formula; symmetry; system; theory; remark; result
Se-S-P glass (27 at.% S and 11 at.% P, balance Se); -; -; r2SCAN+rVV10; a learned potential made the glass; "vibrational entropy at 300 K 4.70 k_B per atom; ZPVE 33.3 meV atom⁻¹"
CuInO2; I-42d; -; DFT-r2SCAN; -; "energy above the convex hull 306 meV atom⁻¹; E_coh 4.04 eV per atom; D(EF) 0.40 per eV per atom; Sommerfeld parameter γ from the bare DOS at EF 3.80 mJ/(mol K²); calculated density 6.32 g/cm³"
La6P5Te; C2/m; -; r2SCAN+rVV10; -; "energy above the convex hull 4 meV atom⁻¹; E_coh 5.66 eV per atom; D(EF) 0.21 per eV per atom; Sommerfeld parameter γ from the bare DOS at EF 5.9 mJ/(mol K²); calculated density 5.40 g/cm³; energy of formation including the spin-orbit interaction -1.857 eV per atom"
Ca3Cu2Al4; C2/m; -; DFT-r2SCAN; -; "energy above the convex hull 78 meV atom⁻¹; E_coh 3.40 eV per atom; D(EF) 0.46 per eV per atom; Sommerfeld parameter γ from the bare DOS at EF 9.81 mJ/(mol K²); calculated density 3.00 g/cm³"
Rh2Pd2Pt3; C2/m; -; DFT-r2SCAN; -; "energy above the convex hull 25 meV atom⁻¹; E_coh 5.17 eV per atom; D(EF) 1.28 per eV per atom; Sommerfeld parameter γ from the bare DOS at EF 21.07 mJ/(mol K²); calculated density 16.08 g/cm³; energy of formation including the spin-orbit interaction -0.013 eV per atom"
Ti5WFe4; P4/mmm; -; DFT-r2SCAN; -; "energy above the convex hull 55 meV atom⁻¹; E_coh 5.14 eV per atom; D(EF) 0.43 per eV per atom; Sommerfeld parameter γ from the bare DOS at EF 10.0 mJ/(mol K²); calculated density 8.03 g/cm³; energy of formation including the spin-orbit interaction -0.138 eV per atom"
IrAl3; P63/mmc; -; DFT-r2SCAN; -; "mass-specific heat capacity at 300 K 0.327 J/(g K); electronic specific heat Cel 0.4 J/(mol K)"
Au8In2Al; Immm; -; DFT-r2SCAN; -; "energy above the convex hull 18 meV atom⁻¹; E_coh 3.43 eV per atom; D(EF) 0.27 per eV per atom; Sommerfeld parameter γ from the bare DOS at EF 7.0 mJ/(mol K²); calculated density 14.89 g/cm³; energy of formation including the spin-orbit interaction -0.184 eV per atom"
Mg2FeGa3; Cmcm; -; PBEsol+DMFT; -; linear specific heat coefficient γ 22.980 mJ/(mol K²)
BaV3O8; P-1; -; r2SCAN+U; -; "isochoric molar heat capacity at 50 K 44 J/(mol K); isochoric molar heat capacity at 100 K 103 J/(mol K); isochoric molar heat capacity at 200 K 180 J/(mol K); isochoric molar heat capacity at 298 K 222 J/(mol K); isochoric molar heat capacity at 600 K 272 J/(mol K); isochoric molar heat capacity at 1000 K 289 J/(mol K)"
Sc3BiAs; Pnma; -; r2SCAN, harmonic, at constant volume; -; harmonic heat capacity CV at 298 K (r2SCAN) 118.0 J/(mol K)
K2Mn2US6; C2/m; -; DFT-r2SCAN; -; "energy above the convex hull 3 meV atom⁻¹; E_coh 4.23 eV per atom; D(EF) 0.15 per eV per atom; Sommerfeld parameter γ from the bare DOS at EF 4.0 mJ/(mol K²); calculated density 3.76 g/cm³; energy of formation including the spin-orbit interaction -1.390 eV per atom"
ZrTaSi; I4/mmm; -; DFT-r2SCAN; -; "energy above the convex hull 17 meV atom⁻¹; E_coh 6.87 eV per atom; D(EF) 0.45 per eV per atom; Sommerfeld parameter γ from the bare DOS at EF 3.18 mJ/(mol K²); calculated density 9.16 g/cm³; energy of formation including the spin-orbit interaction -0.764 eV per atom"
Mg2ZrPt5; I4/mmm; -; DFT-r2SCAN; -; "energy above the convex hull 48 meV atom⁻¹; E_coh 5.66 eV per atom; D(EF) 0.33 per eV per atom; Sommerfeld parameter γ from the bare DOS at EF 6.24 mJ/(mol K²); calculated density 14.58 g/cm³; energy of formation including the spin-orbit interaction -0.933 eV per atom"
YFeGe; I4/mmm; (100) face, 6.0 Å thick film; PBEsol+DMFT; -; linear specific heat coefficient γ 22.086 mJ/(mol K²)
Ba2IrPtZn6; Fm-3m; -; DFT-r2SCAN; -; "energy above the convex hull 0.0 meV atom⁻¹; E_coh 3.04 eV per atom; D(EF) 0.21 per eV per atom; Sommerfeld parameter γ from the bare DOS at EF 4.8 mJ/(mol K²); calculated density 7.54 g/cm³; energy of formation including the spin-orbit interaction -0.461 eV per atom"
CuAlTeS; I212121; -; DFT-r2SCAN; -; "phonon entropy Sph(50 K) 17.2 J/(mol K); phonon entropy Sph(100 K) 47.2 J/(mol K); phonon entropy Sph(200 K) 96.0 J/(mol K); phonon entropy Sph(298 K) 130.8 J/(mol K); phonon entropy Sph(600 K) 196.8 J/(mol K); phonon entropy Sph(1000 K) 247.2 J/(mol K)"
CuSn with Au on 2 of 10 Cu sites and Zn on 5 of 10 Sn sites; -; -; DFT-r2SCAN; it fails the test of stability; "volume change on formation from the elements 0.222 %; heat of formation -0.00815 eV/atom; formation energy relative to competing phases 0.103 eV/atom"
Hf4Ru7As6; Im-3m; -; DFT-r2SCAN; -; "energy above the convex hull 0.0 meV atom⁻¹; E_coh 5.81 eV per atom; D(EF) 0.47 per eV per atom; Sommerfeld parameter γ from the bare DOS at EF 18.7 mJ/(mol K²); calculated density 11.68 g/cm³; energy of formation including the spin-orbit interaction -0.710 eV per atom"
InGaN2; Pna21; -; r2SCAN, harmonic, at constant volume; -; harmonic heat capacity CV at 298 K (r2SCAN) 74.0 J/(mol K)
La3Mg3Ni2; C2/m; -; DFT-r2SCAN; -; "energy above the convex hull 22 meV atom⁻¹; E_coh 3.47 eV per atom; D(EF) 0.72 per eV per atom; Sommerfeld parameter γ from the bare DOS at EF 13.52 mJ/(mol K²); calculated density 4.99 g/cm³"
NaNbON; Pbcm; -; DFT-r2SCAN; -; "energy above the convex hull 92 meV atom⁻¹; E_coh 5.50 eV per atom; D(EF) 0.33 per eV per atom; Sommerfeld parameter γ from the bare DOS at EF 3.12 mJ/(mol K²); calculated density 4.45 g/cm³"
TaW3Mo; Fmm2; -; PBEsol+DMFT; -; linear specific heat coefficient γ 5.190 mJ/(mol K²)
Mn2CrSe6; C2/m; -; r2SCAN+rVV10; -; "isochoric molar heat capacity at 50 K 63.9 J/(mol K); isochoric molar heat capacity at 100 K 142.2 J/(mol K); isochoric molar heat capacity at 200 K 197.1 J/(mol K); isochoric molar heat capacity at 298 K 211.5 J/(mol K); isochoric molar heat capacity at 600 K 221.4 J/(mol K); isochoric molar heat capacity at 1000 K 223.2 J/(mol K)"